First-principles data

According to r²SCAN+rVV10 shifted to the HSE06 gap, C11H11BrN2O2 in P21 has a theoretical onset above band gap of 0.00 eV, an onset of direct absorption at 10 per μm of 3.45 eV, a direct absorption at 589 nm of 0.00 per μm and an efficiency of an ideal solar cell 0.5 μm thick by direct absorption of 13.2 %.
According to r²SCAN shifted to the HSE06 gap + SOC, Cs$_{2}$PbBr$_{3}$F in Immm has a theoretical onset above band gap of 0.00 eV, an onset of direct absorption at 10 per μm of 3.66 eV, a direct absorption at 589 nm of 0.00 per μm and an efficiency of an ideal solar cell 0.5 μm thick by direct absorption of 12.3 %.
According to r²SCAN+U shifted to the HSE06 gap, Na$_{3}$Mg$_{2}$FeO$_{6}$ in C2/m has a theoretical onset above band gap of 0.40 eV, an onset of direct absorption at 10 per μm of 2.84 eV, a direct absorption at 589 nm of 0.00 per μm and an efficiency of an ideal solar cell 0.5 μm thick by direct absorption of 6.0 %.
According to r²SCAN+U shifted to the HSE06 gap, MnZrV2O6 in P1 has a theoretical onset above band gap of 0.03 eV, an onset of direct absorption at 10 per μm of 2.69 eV, a direct absorption at 589 nm of 0.00 per μm and an efficiency of an ideal solar cell 0.5 μm thick by direct absorption of 12.2 %.
According to r²SCAN+rVV10 shifted to the HSE06 gap, Na$_{2}$HoYSe$_{4}$ in P2/m (remark: 4f levels left out) has a theoretical onset above band gap of 0.97 eV, an onset of direct absorption at 10 per μm of 3.68 eV, a direct absorption at 589 nm of 0.00 per μm and an efficiency of an ideal solar cell 0.5 μm thick by direct absorption of 0.6 %.
According to r²SCAN+U shifted to the HSE06 gap, Ca$_{12}$Co$_{7}$ScO$_{24}$ in C2 has a theoretical onset above band gap of 0.03 eV, an onset of direct absorption at 10 per μm of 2.84 eV, a direct absorption at 589 nm of 0.00 per μm and an efficiency of an ideal solar cell 0.5 μm thick by direct absorption of 19.8 %.
According to r²SCAN+rVV10 shifted to the HSE06 gap, PmH$_{2}$Br in P-3m1 (remark: 4f levels left out) has a theoretical onset above band gap of 0.24 eV, an onset of direct absorption at 10 per μm of 2.68 eV, a direct absorption at 589 nm of 0.00 per μm and an efficiency of an ideal solar cell 0.5 μm thick by direct absorption of 8.3 %.
According to r²SCAN+U+rVV10 shifted to the HSE06 gap, CoUI$_{6}$ in P-1 has a theoretical onset above band gap of 0.20 eV, an onset of direct absorption at 10 per μm of 3.73 eV, a direct absorption at 589 nm of 0.00 per μm and an efficiency of an ideal solar cell 0.5 μm thick by direct absorption of 5.6 %.
At the r²SCAN+rVV10 shifted to the HSE06 gap level, GdI$_{4}$ in C2/m shows a theoretical onset above band gap of 0.03 eV, an onset of direct absorption at 10 per μm of 3.75 eV, a direct absorption at 589 nm of 0.00 per μm and an efficiency of an ideal solar cell 0.5 μm thick by direct absorption of 9.0 %.
According to r²SCAN+rVV10 shifted to the HSE06 gap, C$_{18}$H$_{10}$S$_{2}$ in P2$_{1}$/c has a theoretical onset above band gap of 0.00 eV, a direct absorption at 589 nm of 0.00 per μm and an efficiency of an ideal solar cell 0.5 μm thick by direct absorption of 9.4 %.
At the r²SCAN+rVV10 shifted to the HSE06 gap level, W$_{3}$Se$_{4}$S$_{2}$ in P-6m2 shows a theoretical onset above band gap of 0.83 eV, an onset of direct absorption at 10 per μm of 2.21 eV, a direct absorption at 589 nm of 4.1 per μm and an efficiency of an ideal solar cell 0.5 μm thick by direct absorption of 12.7 %.
According to r²SCAN+rVV10 shifted to the HSE06 gap, CuAlGeTe$_{4}$ in I-4 has a theoretical onset above band gap of 0.60 eV, an onset of direct absorption at 10 per μm of 1.69 eV, a direct absorption at 589 nm of 34 per μm and an efficiency of an ideal solar cell 0.5 μm thick by direct absorption of 14.7 %.
According to r²SCAN+rVV10 shifted to the HSE06 gap, LiTlSn2Br6 in R3 has a theoretical onset above band gap of 0.12 eV, an onset of direct absorption at 10 per μm of 3.16 eV, a direct absorption at 589 nm of 0.00 per μm and an efficiency of an ideal solar cell 0.5 μm thick by direct absorption of 12.8 %.
At the r²SCAN+rVV10 shifted to the HSE06 gap level, Rb$_{3}$CuBr$_{5}$ in Ibam shows a theoretical onset above band gap of 0.08 eV, an onset of direct absorption at 10 per μm of 2.22 eV, a direct absorption at 589 nm of 9.4 per μm and an efficiency of an ideal solar cell 0.5 μm thick by direct absorption of 26.0 %.
According to r²SCAN+U shifted to the HSE06 gap, Ni$_{3}$(PO$_{4}$)(P$_{2}$O$_{7}$) in P2$_{1}$/c has a theoretical onset above band gap of 0.00 eV, an onset of direct absorption at 10 per μm of 1.09 eV, a direct absorption at 589 nm of 9.3 per μm and an efficiency of an ideal solar cell 0.5 μm thick by direct absorption of 31.5 %.
According to r²SCAN+rVV10 shifted to the HSE06 gap, RbMgMnTe3 in P21/m has a theoretical onset above band gap of 0.37 eV, an onset of direct absorption at 10 per μm of 0.99 eV, a direct absorption at 589 nm of 8.6 per μm and an efficiency of an ideal solar cell 0.5 μm thick by direct absorption of 7.7 %.